Simulation summary

Compound  Symmetry  System  Functional  Remark  Result
Ga7AlO12  P-1  N on O's site, site 2i at 0.29 0.06 0.28, in the growth that favours it most  r2SCAN with HSE06 band edges  -  formation energy with Fermi level at valence band top (charge +1) 1.77 eV; formation energy with Fermi level at valence band top (charge 0) 2.93 eV; formation energy with Fermi level at valence band top (charge -1) 4.79 eV
PdCuSbS₃  P2₁2₁2₁  Gd at the Pd position (GdPd), in the growth that favours it most  r2SCAN with HSE06 band edges  further charges may be stable  formation energy with Fermi level at valence band top (charge 0) 2.54 eV